Calculations on 1L-MoS2 contacted by TiN (100) with r2SCAN+rVV10 yield a work of adhesion W_adh for rigid separation of 0.733 J/m², an interface distance d of 2.91 Å, a work function Φ of the contact of 2.90 eV and a vacuum-level shift ΔE_vac upon sheet adsorption of 1.45 eV.
Calculations on AgZnAsO4 (I-4, #82) (+0.75% isotropic strain within the (001) plane) with DFT-r2SCAN yield a lowest q = 0 optical phonon frequency ν_opt (minus sign if imaginary) of 55.08 cm-1, a relative permittivity ε_r (electronic contribution, averaged over directions) of 3.457, a zero-frequency electronic refractive index (directional average) of 1.859 and a linear birefringence (e-ray index minus o-ray index) of -0.063.
With DFT-HSE06, we obtain for Cu2NiF9 (C2) a max abs(m) in Ni atomic spheres of 2.25 Bohr magnetons and a max abs(m) in Cu atomic spheres of 1.29 Bohr magnetons.
Calculations on Sr2Ca(AsO4)2 (R-3m) with DFT-r2SCAN yield a B/G of 2.21, a longitudinal speed of sound of 5.77 km s⁻¹, a shear sound velocity of 3.06 km s⁻¹, a mean sound velocity v_m of 3.42 km s⁻¹, a Debye temperature (Θ_D) of 428 K and a minimum lattice thermal conductivity of 1.2 W/mK.
With DFT-HSE06, we obtain for CeMg2H7 (P41212, #92) a theoretical E_g of 3.1 eV.
With DFT-HSE06, we obtain for RbK2Bi (P-6m2, #187) a theoretical lowest direct band-gap energy E_dir of 0.460 eV.
Calculations on Fr2CuBrCl6 (I4/mmm, #139) with DFT-HSE06 yield a theoretical E_g of 1.4 eV.
With DFT-r2SCAN, we obtain for a neutral silver vacancy in AgZn2AlTe4 (I-42m, #121) (Ag-rich) a ΔE_f of 0.8 eV.
With DFT-r2SCAN, we obtain for GdCrOSe2 (C2/m, #12) a Gd-site V_zz of 18.3 ×10²¹ V/m², an EFG asymmetry (Gd) of 0.12, a Gd NQCC (absolute value) of 563 MHz, a highest ν_NQR(Gd) of 282 MHz, an O-site V_zz of 3.33 ×10²¹ V/m² and an EFG asymmetry (O) of 0.03.
With DFT-HSE06, we obtain for BaBi2HfO6 (R3, #146) (+1.5% shear, axes [0001] and [1-100]) a theoretical lowest direct band-gap energy E_dir of 4.181 eV, a strain energy E_s of 0.135 meV atom⁻¹ and a shear stress of 0.107 GPa.
With DFT-HSE06, we obtain for ZrRu2SiGe (P4/mmm, #123) (1/1 superlattice) (remark: doubtful: the k-mesh, or the interpolation on it, may be too coarse) a N(E) within ~0.4 eV of E_F of 0.293 states/eV per atom.
With DFT-r2SCAN, we obtain for Li2RaSe2 (I4/mmm, #139) a VB1–VB2 splitting of 0.22 eV.
Calculations on BaCaNiF6 (P-31c, #163) with r2SCAN+U and HSE06 yield a high-frequency dielectric constant of 2.08, an ionic contribution to the dielectric constant of 7.72, an optical index n of 1.44, a n_max − n_min of 0.012, a sub-gap reflectivity R of 0.033 and an optical polarizability of 9.53 Å³ per formula unit.
Calculations on neutral hafnium on the platinum site in Hf6PtSn (Pm-3, #200) (calculated in a cell of 32 atoms) with DFT-r2SCAN yield an average displacement of first-nearest-neighbor atoms away from the defect site of 0.041 Å and a largest atomic shift in the host crystal of 0.048 Å.
With DFT-PBEsol, we obtain for K2MoF5 (P4/mmm, #123) (remark: not the ground state; doubtful: two programs disagree under PBEsol) a magnetic moment per atom of 0.4 Bohr magnetons per atom.
Calculations on MnGeTe3 (R-3, #148) with DFT-r2SCAN yield a magnetic moment per atom of 0.8 Bohr magnetons per atom.
Calculations on Rb2NaInO3 (Cmme, #67) with DFT-HSE06 yield a theoretical lowest direct bandgap of 3.25 eV and a theoretical fundamental gap including spin–orbit effects of 3.25 eV.
Calculations on Cu2MgSiSeS3 (Cm, #8) with DFT-HSE06 yield a theoretical E_g of 2.7 eV.
With DFT-r2SCAN, we obtain for FrRu2O8 (R-3m, #166) a ρλ along the worst axis of 82.8 ×10⁻¹⁶ Ω m² and a spin polarization of the current of 100 %.
With DFT-r2SCAN, we obtain for Sr2NiAs3 (Fmmm, #69) a 450 nm reflectance of 48 %, a 550 nm reflectance of 45 %, a 633 nm reflectance of 39 % and a 650 nm reflectance of 38 %.
Calculations on K2Pu2ZrSe6 (C2/m) with r2SCAN+rVV10 yield a K-site V_zz of -1.26 ×10²¹ V/m², an EFG asymmetry (K) of 0.14, a K NQCC (absolute value) of 1.84 MHz, a highest ν_NQR(K) of 0.925 MHz, a Zr-site V_zz of 0.95 ×10²¹ V/m² and an EFG asymmetry (Zr) of 0.83.
Calculations on Rb2SbBr5 (I4mm, #107) with r2SCAN+rVV10 yield an electron effective mass m* of 0.88 mₑ.
With r2SCAN+rVV10, we obtain for hexagonal TaS2 (0001) grown on hexagonal CdSe (0001)A a shortest film–substrate distance of 2.98 Å and an interfacial dipole of 0.495 eV.
With r2SCAN+rVV10, we obtain for C4H13GaN2 (P-1, #2) a 4p orbital population per Ga atom (occupied states) of 1.2, an occupied Ga 4p band center relative to the valence band maximum of -3.34 eV, a 2p orbital population per C atom (occupied states) of 3.4 and an occupied C 2p band center relative to the valence band maximum of -4.39 eV.